Simulation summary

[r2SCAN] Y₄P₃S [I4/mmm]: mean atoms-in-molecules (AIM) charge on Y = 1.84 e, mean atoms-in-molecules (AIM) charge on P = -1.94 e, mean atoms-in-molecules (AIM) charge on S = -1.55 e
[PBEsol] In₅Ge, film with its surfaces parallel to the (010) planes, about 8 Å thick, with Al for the outermost In: mean nearest-neighbour (NN) spacing = 2.974 angstrom, z_max − z_min of the atomic positions = 4.963 angstrom, nearest-neighbour distance from a substitution site to the rest of the slab = 2.941 angstrom
[r2SCAN+U] MnCaSrF₆ [P312]: T_CW = -0.050 K
[r2SCAN] In₈AuY₂ [P4/mmm] (remark: metallic, and in good metals electrons carry most of the heat): Pugh's ratio B/G = 2.96, longitudinal wave velocity = 3.37 km s⁻¹, transverse sound velocity = 1.63 km s⁻¹, mean sound speed = 1.83 km s⁻¹, T_D = 187 K, lower limit of lattice thermal conductivity = 0.44 W/m·K
[HSE06] MgCaSrAsP [Cmc2₁]: theoretical minimum direct band gap = 1.97 eV, theoretical band gap including spin-orbit coupling = 1.73 eV
[r2SCAN] TlAgGeSe₄ [I-4]: E_form = -0.29 eV per atom
[HSE06] Pu₂KO₇ [Cmmm]: theoretical band-gap energy = 0.00 eV
[r2SCAN+rVV10] ZrBa₂Te₄ [P2₁/m]: elastic constant C44 = 11.1 GPa, elastic constant C55 = 18.7 GPa, elastic constant C66 = 1.8 GPa, elastic constant C15 = -9.9 GPa, elastic constant C25 = -0.5 GPa, elastic constant C35 = 7.8 GPa
[r2SCAN+U shifted to the HSE06 gap] WFr₂F₇ [C2/c]: index of refraction at 17° to the a-axis for a wavelength of 589 nm = 1.62, index of refraction for b-polarized light (589 nm) = 1.64, principal refractive index at 589 nm (axis inclined 30° to c) = 1.65
[r2SCAN] ZnPt₂W [P4/mmm]: ε″ (interband, 0.5 eV) = 60, ε″ (interband, 0.75 eV) = 46, ε″ (interband, 1 eV) = 44, ε″ (interband, 1.25 eV) = 34, ε″ (interband, 1.5 eV) = 29, ε″ (interband, 2 eV) = 19
[r2SCAN] Pd₃As₂ [Ibam]: mean Pd Bader volume = 16.5 Å^3, mean As Bader volume = 17.1 Å^3
[HSE06] caesium perrhenate (CsReO₄) [Pbcn]: theoretical minimum direct band gap = 5.88 eV
[HSE06 with r2SCAN's spin-orbit shift] 2D heterostructure WTeSe/WSe₂: theoretical bandgap of the bottom layer = 1.720 eV, theoretical bandgap of the top layer = 1.493 eV
[r2SCAN] PuRb₃F₆ [C2]: E_hull = 36 meV per atom, cohesive energy per atom = 4.47 eV per atom, volumetric mass density = 4.65 g/cm3, energy of formation including the spin-orbit interaction = -3.380 eV per atom
[r2SCAN+rVV10] Ag2VSe4 [P-42m]: Re(ε) at 633 nm = 5.9, imaginary dielectric function ε_2(633 nm) = 6.8
[r2SCAN+rVV10] C16H14Br2N2O2 [P21/c]: theoretical minimum direct band gap = 3.67 eV
[r2SCAN] La2Ga3Si [Pmm2]: Re(ε) at 633 nm = -2.6, imaginary dielectric function ε_2(633 nm) = 17
[r2SCAN] MgAg3Ga7 [P3m1]: Re(ε) at 633 nm = -32, imaginary dielectric function ε_2(633 nm) = 25
[r2SCAN+U] LiLa2CrO6 [P-1]: E_hull = 0.0 meV per atom, volumetric mass density = 5.17 g/cm3
[r2SCAN] SrAs₂O₆ [P6₃/mcm], (10-10) surface plane, terminated by half a layer of SrO₂ over As: surface formation energy = 0.97 J/m^2
[r2SCAN] Cs2AgF8 [C2/m]: total magnetic moment per atom = 0.09 μ_B/atom
[r2SCAN] CaMnB4 [Cmmm]: Re(ε) at 633 nm = 14, imaginary dielectric function ε_2(633 nm) = 20
[r2SCAN] ScBiLaO₂ [Cmcm]: hyperbolic bandwidth = 1.49 eV, average imaginary part of the interband relative permittivity (800–2500 nm) = 0.81
[r2SCAN] InP₄N₇ [Pmn2₁], (100) surface plane, terminated by P over N and, on the other side, terminated by InN over P: mean surface energy γ = 1.52 J/m^2, directionally averaged mean tensile surface stress f = 1.3 N/m
[r2SCAN] Sn₃Rh₅ [Pbam]: hyperbolic bandwidth = 0.00 eV, average imaginary part of the interband relative permittivity (800–2500 nm) = 44
[r2SCAN] NbLiRbF₆ [P-31c]: E_hull = 43 meV per atom, cohesive energy per atom = 4.80 eV per atom, volumetric mass density = 3.27 g/cm3
[HSE06] Cu2P8Se3Br2 [Pbcm]: theoretical single-layer band gap = 2.42 eV
[r2SCAN] ScMg [P4/nmm]: hyperbolic bandwidth = 0.00 eV, average imaginary part of the interband relative permittivity (800–2500 nm) = 36
[HSE06] cobalt phosphoselenide (CoPSe) [Pca2₁], arsenic incorporated on the phosphorus sublattice (As_P), 1 in 8 (remark: doubtful: it includes the strain energy of another functional's geometry): ΔE_sub = 0.28 eV
[r2SCAN+D3(BJ)+SOC] RhPtB₂ [I-4m2], at 4.5 GPa: average DOS within approximately ±0.2 eV of the Fermi level = 0.462 states/eV per atom, Fermi-surface average of v_F = 4.792 10⁵ m/s
[r2SCAN] Ti2FeNi [P4/mmm]: ε″ (interband, 3 eV) = 20, ε″ (interband, 5 eV) = 13
[r2SCAN] AlZnCuCa [R3m] (remark: metallic, and in good metals electrons carry most of the heat): κ_e (Wiedemann–Franz, 300 K) = 59 W/m·K, Pugh's ratio B/G = 1.61, longitudinal wave velocity = 5.12 km s⁻¹, transverse sound velocity = 2.98 km s⁻¹, mean sound speed = 3.31 km s⁻¹, T_D = 363 K, lower limit of lattice thermal conductivity = 0.84 W/m·K